First-principles data

r2SCAN gives the (10-10) surface of CaAu2AgZn2 (space group P-3m1) (7.7 Å film) a computed energy gap of 0.00 eV.

OFR2 gives tetragonal Ca2CrMgO6 (space group No. 87) an effective mass of electrons of 1.05 mₑ.

r²SCAN+rVV10 gives amorphous P13Se87 (remark: a learned potential made the glass; its conductivities tend to be high) a Cahill minimum lattice thermal conductivity at 300 K of 0.24 W/(m K), a Cahill minimum lattice thermal conductivity κ_min at high temperature of 0.25 W/(m K), a vL of 2.08 km/s and a shear-wave velocity VS of 1.10 km/s.

r2SCAN predicts that amorphous Mg-Cu-Ag alloy (24 at.% Cu and 6 at.% Ag, balance Mg) (remark: a learned potential made the glass) has a Kubo–Greenwood ρdc at 300 K of 68.1 μΩ cm.

r2SCAN predicts that tetragonal Mn13N24Si11 (space group No. 81) has a max. atomic moment of 3.78 Bohr magnetons, a saturation magnetisation μ_0M_s of 0.07 T, an absolute DOS spin polarization at EF of 100 % and an E(lowest non-FM order) − E(FM) of -348 meV per magnetic atom.

r²SCAN and r²SCAN+rVV10 predicts that rhombohedral Ag3SSe3Ta (space group No. 160) has a max. polar LO freq. of 388 1/cm.

r²SCAN+rVV10 gives I-42d ZnSnP2(110) on Fd-3m Ge(110) a work of separation of 2.19 J m⁻², a minimum distance across the interface of 2.35 Å and an interface dipole of -0.01 eV.

HSE06 gives tetragonal ordered Rb1.5K0.5Te (space group No. 115) a computed energy gap of 2.72 eV.

r2SCAN gives the (01-12) surface of NaYCd2S4 (space group P-3m1) a surface energy γ of 0.51 J m⁻².

HSE06 predicts that triclinic Fe2NiO24P6V3 (space group No. 1) has a computed energy gap of 1.33 eV.

r²SCAN with HSE06 band edges gives a Zn interstitial in spinel Ga2O4Zn (space group No. 227) (in the growth that favours it most) (remark: further charges may be stable) a formation energy in the +2 charge state with the Fermi level at the valence band maximum of -3.01 eV and a formation energy in the 0 charge state with the Fermi level at the valence band maximum of 5.62 eV.

r2SCAN predicts that Ir-193 Moessbauer spectrometry of rhombohedral IrO6RuSr2 (space group No. 148) has a chemical isomer shift of Ir relative to iridium metal of -1.68 mm/s.

r²SCAN+U gives tetragonal MnO6Sr2Zr (space group No. 87) a computed energy gap of 2.24 eV.

HSE06 gives Zn2TiO4 (space group C2) a computed energy gap of 3.96 eV. In experiments on Zn2TiO4 (cubic inverse spinel, Fd-3m), the optical gap is 3.44 eV (direct Tauc plot, phase assigned within multiphase powder, diffuse reflectance Tauc plot).

r2SCAN gives tetragonal I3NaO8 (space group No. 81) (remark: signs depend on the cell's orientation) a Pockels tensor component r41 (electronic part) of -1.74 pm/V, a Pockels tensor component r51 (electronic part) of -1.09 pm/V, a Pockels tensor component r63 (electronic part) of -1.46 pm/V and a Pockels tensor component r13 (electronic part) of -0.91 pm/V.

r2SCAN predicts that monoclinic C3Cl3CsO3Os (space group No. 14) has a Pugh's ratio B/G of 2.09, a longitudinal speed of sound of 1.92 km/s, a shear-wave speed cs of 1.04 km/s, an average speed of sound of 1.16 km/s, a Debye temp. of 120 K and a minimum lattice thermal conductivity of 0.27 W/(m K).